First-principles data

With r2SCAN+rVV10, we obtain for the CsCl-type TmTl(110)/tetragonal Bi₂O₂Se(101) interface a shortest film–substrate distance of 2.00 Å.
With r2SCAN+rVV10, we obtain for Cs₂Sc₂Sb₂S (No. 139) an unscreened plasma frequency of 1.20 eV, an RMS Fermi velocity of 2.46 ×10⁵ m/s, a figure of merit ρ0λ of 99.6 ×10⁻¹⁶ Ω m², a minimum plasma energy ħω_p of 0.57 eV, a maximum plasma frequency of 1.41 eV and a resistivity scaling figure of merit ρλ for the best axis of 77.5 ×10⁻¹⁶ Ω m².
Calculations on Cs₂Bi₂ZnS₅ (No. 62) with DFT-HSE06 yield a theoretical energy gap of 2.40 eV.
With DFT-r2SCAN, we obtain for SrAlGe (P63/mmc) a single-crystal elastic constant C11 of 124 GPa, a single-crystal elastic constant C12 of 39.3 GPa, a single-crystal elastic constant C13 of 24.5 GPa, a single-crystal elastic constant C33 of 58.8 GPa and a single-crystal elastic constant C44 of 40.7 GPa.
Calculations on ZrPt5 (Cmmm) with DFT-r2SCAN yield a D(EF) of 0.65 per eV per atom.
Calculations on NaNb₃O₈ (No. 72) with DFT-r2SCAN yield a single-crystal elastic constant C11 of 254 GPa, a single-crystal elastic constant C12 of 131 GPa, a single-crystal elastic constant C13 of 125 GPa, a single-crystal elastic constant C22 of 315 GPa, a single-crystal elastic constant C23 of 169 GPa and a single-crystal elastic constant C33 of 294 GPa.
Calculations on C₅H₆N₆ (No. 13) with DFT-HSE06 yield a theoretical energy gap of 6.04 eV.
With r2SCAN+rVV10, we obtain for Rb2Sn2SbAs (P3m1) an average Bader charge of Rb of 0.72 e, an average Bader charge of Sn of 0.12 e, an average Bader charge of Sb of -0.71 e and an average Bader charge of As of -0.97 e.
With r2SCAN+rVV10, we obtain for amorphous 67SiO₂–33BaO (mol%) (remark: a learned potential made the glass) a density ρ of 3.705 g/cm³, a tensile modulus of 58.799 GPa, an average coordination number of the cations of 5.250, a mean bond distance of 2.212 Å and a formation energy of -3.134 eV/atom.
Calculations on Sr2NBr (R3m) with DFT-PBEsol yield a compression modulus of 49 GPa.
With DFT-r2SCAN, we obtain for Sc₆NiIn₂ (No. 189) a rigidity modulus of 39.1 GPa, a tensile modulus of 99.4 GPa, a negative ratio of transverse to axial strain of 0.27, a density ρ of 4.64 g/cm³, a bulk modulus (K) of 72.5 GPa and an AU of 0.20.
Calculations on SrFeF₆ (No. 2) with r2SCAN+U yield an average iron spin moment with its induced spin polarisation included of 4 μB.
With HSE06+D3(BJ), we obtain for 1T-TaSe₂ (+1% strain applied along the [11̄00] axis) a density of states within about 0.2 eV of the Fermi energy of 0.383 states/eV per atom, an avg. Fermi velocity vF of 6.978 10⁵ m/s, an E_strain of 1.011 meV per atom and an axial stress under uniaxial loading (tensile positive) of 1.637 GPa.
Calculations on a (112̄0)-oriented surface of KZnP (No. 187) (12.1 Å thick) with DFT-r2SCAN yield a surface electron affinity of 2.17 eV.
Calculations on GeCl2·2H2O (P21/c) with r2SCAN+rVV10 yield an E above hull of 0.0 meV per atom, an E_coh per atom of 3.47 eV/atom and a density ρ of 2.40 g/cm³.
With DFT-HSE06, we obtain for Ni₃Ti(PO₄)₄ (No. 6) a theoretical energy gap of 0.67 eV.
With r2SCAN+rVV10, we obtain for CeBr₂Cl₂ (No. 13) a single-crystal elastic constant C46 of -0.1 GPa.
With r2SCAN + SOC, we obtain for conduction electrons in YSb₃S₆ (No. 11) (remark: The undoped crystal's own electrons and holes change the coefficient by 10 μV/K or more up to 10¹⁸ per cm³ at 900 K, and the second set's often at heavier doping and lower temperature too. Those values hang on the gap, and on giving electrons and holes the same relaxation time. r2SCAN usually makes a gap too narrow. HSE06 gives these bands a gap of 1.49 eV) a thermopower S with 1e+18 carriers/cm³ at 900 K of -566 uV/K, a thermopower S with 1e+19 carriers/cm³ at 900 K of -394 uV/K, a thermopower S with 1e+20 carriers/cm³ at 900 K of -198 uV/K and a thermopower S with 1e+21 carriers/cm³ at 900 K of -57 uV/K.
Calculations on V4O5F7 (P1) with r2SCAN+U yield a highest spin moment in any atom-centred sphere of 0.80 μB.
Calculations on crystalline Zr₃TiC₄/a-Al₂O₃, interfacial oxygen 7 nm⁻² with DFT-r2SCAN (remark: a learned potential made the glass) yield a vacuum WF of the gate electrode with the dielectric removed of 4.709 eV.
With DFT-r2SCAN, we obtain for Ba₂PdGaAl₆ (No. 166) a free-carrier plasma energy without interband screening of 3.66 eV, an unscreened plasma energy (minimum over polarisation directions) of 3.29 eV, a first (lowest) plasmon energy of 11.71 eV, an opaque-surface solar absorptance α_sol of 42 %, a luminous transmittance of a 10 nm thick film of 15 % and a hyperbolic window width of 0.00 eV.
Calculations on NaEuO2 (C2/c) with DFT-r2SCAN yield a density ρ of 5.96 g/cm³.
Calculations on Cr2MnGaN (Pmm2) with DFT-r2SCAN yield a single-crystal elastic constant C11 of 223 GPa, a single-crystal elastic constant C12 of 39.7 GPa, a single-crystal elastic constant C13 of 63.5 GPa, a single-crystal elastic constant C22 of 221 GPa, a single-crystal elastic constant C23 of 52.1 GPa and a single-crystal elastic constant C33 of 245 GPa.
Calculations on Ag₂BeSnTe₄ (No. 82) (temperature: 300) with Boltzmann equation in PET-MAD, on a structure that the potential relaxed and DFT didn't yield a MLIP-BTE fraction of phonon thermal conductivity arising from intermode tunneling at 300 K of 2.43 %, a proportion of heat-carrying phonon scattering due to 4-phonon interactions at 300 K (Peierls-Boltzmann equation, machine-learning force field) of 17.7 %, a Λ at κ_cum/κL = 0.5 (MLP-based phonon BTE, 300 K) of 134.8 nm, a κ_lat (a axis, 300 K, MLIP-BTE) of 2.81 W m⁻¹ K⁻¹, a lattice thermal conductivity κb at 300 K from BTE calculations with an ML potential of 2.81 W m⁻¹ K⁻¹ and a lattice contribution to the c-axis thermal conductivity at 300 K from Boltzmann transport theory with a machine learning potential (MLP) of 2.69 W m⁻¹ K⁻¹.
With DFT-PBEsol, we obtain for Ga₂AlNAs₂ (No. 119) (external pressure of 5 GPa) (remark: without LO-TO splitting) a highest Γ-point phonon frequency of 479 cm-1.
Calculations on KBiSn2Br8 (P2/m) with r2SCAN + SOC yield an Eg (r2SCAN+SOC) of 1.33 eV.
With DFT-r2SCAN, we obtain for ordered Ba₀.₅Sr₀.₅SO₄ (No. 164) an electron effective mass in the ab plane of 0.68 m0 and a me* along c of 0.75 m0.
Calculations on a (1̄11)-oriented surface of C₂₆H₃₆Cd₂N₂S₆ (No. 2) (terminated by H (out of HS) over H, C (out of CH), a half-occupied layer of H, H (out of CH), H₂S, C, S (out of HS) and CdNH₂, from the bulk band edges) with DFT-HSE06 yield a surface ionisation energy of 5.16 eV.
With r2SCAN+D3(BJ), we obtain for C₁₀H₂₄P₂O₄ (No. 12) (+1% strain applied along the [001] axis) an E_strain of 0.124 meV per atom and an axial stress under uniaxial loading (tensile positive) of -0.103 GPa.
Calculations on Ra2ZrTiO6 (Fm-3m) with DD-r2SCANH with spin-orbit coupling yield an excess of the smallest direct bandgap over the fundamental bandgap at the DD-r2SCANH level of 0.00 eV.
Calculations on B-type Sc₂O₃ (No. 12) (+1.5% strain applied along the [001] axis) with PET-OMAD-S (machine-learned potential) yield an E_strain of 2.251 meV per atom and an axial stress under uniaxial loading (tensile positive) of 4.360 GPa.
Calculations on ordered Hf₀.₅Ti₀.₅Au₃ (No. 25) with DFT-r2SCAN yield a highest NQR transition frequency for Hf of 15.3 MHz, a Vzz at the Ti nucleus of -1.20 ×10²¹ V/m² and an asymmetry parameter of the electric field gradient at Ti of 0.29.